DD-RSH-CAM gives a Cl dopant on a Se site in RuAsSe (No. 4) (2a position with (x, y, z) = (0.35, 0.88, 0.88)) (remark: further charges may be stable) a (0/1+) level relative to the valence band maximum of 0.98 eV and a (0/1+) level's depth below the conduction band minimum of 0.55 eV.

DD-RSH-CAM predicts that a H interstitial defect in Ca5MgTe6 (No. 12) has a (1−/1+) level relative to the valence band maximum of 1.31 eV and a (1−/1+) level's depth below the conduction band minimum of 1.47 eV.

DFT-HSE06 gives a F dopant on a Se site in DyPSe3S (No. 2) (crystallographic site 2i, (x, y, z) = (0.07, 0.04, 0.73)) (remark: 4f levels left out) a (0/1+) level relative to the valence band maximum of 0.83 eV, a (0/1+) level's depth below the conduction band minimum of 1.29 eV, a (1−/0) level relative to the valence band maximum of 1.21 eV and a (1−/0) level's depth below the conduction band minimum of 0.91 eV.

r2SCAN+rVV10 with HSE06 band edges predicts that a Co dopant on a Mg site in ordered Mg0.5Zn0.5Se (No. 31) has a (0/1+) level relative to the valence band maximum of 0.11 eV, a (0/1+) level's depth below the conduction band minimum of 2.87 eV, a (1−/0) level relative to the valence band maximum of 2.63 eV and a (1−/0) level's depth below the conduction band minimum of 0.35 eV.

DFT-r2SCAN predicts that a C dopant on an O site in amorphous La–Al–O (20 at.% La, 20 at.% Al and 60 at.% O) (averaged over sites) (remark: the same calculation in HSE06 failed its lab check; a learned potential made the glass) has a (2−/1+) level relative to the valence band maximum of 2.81 eV.

r2SCAN with HSE06 band edges gives a Cu dopant on a Zn site in β-Zn2P2O7 (No. 12) a (0/1+) level relative to the valence band maximum of 0.74 eV, a (0/1+) level's depth below the conduction band minimum of 5.19 eV, a (1−/0) level relative to the valence band maximum of 3.81 eV and a (1−/0) level's depth below the conduction band minimum of 2.12 eV.

DFT-HSE06 gives a C dopant on an O site in CdSO4·H2O (No. 14) (4e (0.11, 0.74, 0.61)) a (1+/2+) level relative to the valence band maximum of 2.06 eV, a (1+/2+) level's depth below the conduction band minimum of 3.56 eV, a (0/1+) level relative to the valence band maximum of 2.66 eV, a (0/1+) level's depth below the conduction band minimum of 2.96 eV, a (1−/0) level relative to the valence band maximum of 3.82 eV and a (1−/0) level's depth below the conduction band minimum of 1.80 eV.

DFT-HSE06 gives a Li dopant on a Cd site in ordered Mg0.25Cd0.75S (No. 215) a (1−/1+) level relative to the valence band maximum of 0.58 eV and a (1−/1+) level's depth below the conduction band minimum of 2.12 eV.

r2SCAN+rVV10 with HSE06 band edges predicts that interstitial H in CaGa2Se4 (I422) has a (1−/1+) level relative to the valence band maximum of 1.70 eV and a (1−/1+) level's depth below the conduction band minimum of 0.92 eV.

DFT-HSE06 gives a K dopant on a Ba site in Ba2ZnBi2 (No. 72) a (1−/0) level relative to the valence band maximum of 0.01 eV and a (1−/0) level's depth below the conduction band minimum of 0.54 eV.

r2SCAN with HSE06 band edges predicts that an Al dopant on a Si site in high-BaSi2O5 (Wyckoff position 8f (0.24, 0.38, 0.18)) has a (1−/0) level relative to the valence band maximum of 1.67 eV and a (1−/0) level's depth below the conduction band minimum of 4.91 eV.

r2SCAN with HSE06 band edges predicts that a Si dopant on an As site in alpha-AlAsO4 (remark: further charges may be stable) has a (1−/0) level relative to the valence band maximum of 2.84 eV and a (1−/0) level's depth below the conduction band minimum of 3.44 eV.